LuIn3 intermetallic [Pm-3m, #221] / r²SCAN / lutetium 5d occupation number per atom: 2.4 / occupied Lu 5d band centre relative to E_F: -2.43 eV / lutetium 4f occupation number per atom: 14 / occupied Lu 4f band centre relative to E_F: -5.51 eV / indium 5s occupation number per atom: 1.1 / occupied In 5s band centre relative to E_F: -5.60 eV
CaSn2Bi2 intermetallic [R-3m, #166] / r2SCAN+rVV10 / tin 5s occupation number per atom: 1.7 / occupied Sn 5s band centre relative to E_F: -7.11 eV / tin 5p occupation number per atom: 2.3 / bismuth 6s occupation number per atom: 1.8 / occupied Bi 6s band centre relative to E_F: -11.49 eV / bismuth 6p occupation number per atom: 3.9